Calculated properties

InB5N6 (P-62m)
functional: DFT (LDA)
cell volume (Z = 1): 117.4 Å³

KInHf2O6 (P4/mmm)
functional: PET-MAD-S 1.6 (machine-learned potential)
cell volume (Z = 1): 135.5 Å³
volume per atom: 13.55 Å³